DFT results

InScNa2Cl6 (space group R3) | B3PW91 | calculated band gap: 4.30 eV
aluminium nitride, aluminum vacancy adjacent to zirconium substituting for aluminum | HSE06 (remark: at or just beyond a band edge in HSE06) | transition level above valence band (-2/-3): 5.87 eV | transition level below conduction band (-2/-3): -0.27 eV
Al2Mg3Si3O12 (space group Ia-3d), hydrogen interstitial, growth conditions most conducive to defect formation | r2SCAN with HSE06 band edges | formation energy with Fermi level at valence band top (charge +1): -1.96 eV | formation energy with Fermi level at valence band top (charge -1): 7.74 eV
Sn2Ti (space group Fddd), using the MoSn2 cell parameters | PBEsol | bulk modulus: 108 GPa
foordite (tin niobate) | r2SCAN+D3 | energy of formation: -2.60 eV/atom
beta-mercuric sulfide (space group F-43m), +1% strain applied along the [001] axis | optPBE-vdW | lowest optical phonon at the zone centre (negative if imaginary): 148.5 cm⁻¹
V3C (space group Pmmn) | r²SCAN | reflectance (450 nm): 55 % | reflectance (550 nm): 58 % | reflectance (633 nm): 57 % | reflectance (650 nm): 58 %
MnLaGe3 (space group I4mm) | r²SCAN | bulk modulus: 72 GPa
La2Rh3CuP4 (space group P-4m2) | r²SCAN (remark: metallic, and in good metals electrons carry most of the heat) | bulk over shear modulus: 2.29 | longitudinal sound speed: 5.52 km/s | transverse sound speed: 2.90 km/s | mean sound speed: 3.24 km/s | Debye temperature: 376 K | minimum lattice thermal conductivity: 0.95 W/(m K)
Fe2WP12 (space group Pbcn), 57Fe Mössbauer effect | r²SCAN | isomer shift against α-iron (Fe): -0.02 mm/s | quadrupole splitting (Fe): 0.48 mm/s | field gradient Vzz (Fe): 2.89 ×10²¹ V/m² | field gradient's asymmetry (Fe): 0.13
trimanganese diphosphide (space group C2/m) | r²SCAN | net moment: 0.00 μB/atom
Zr4GaN3 (space group P63/mmc) | r²SCAN (remark: without LO-TO splitting) | top optical phonon: 530 cm-1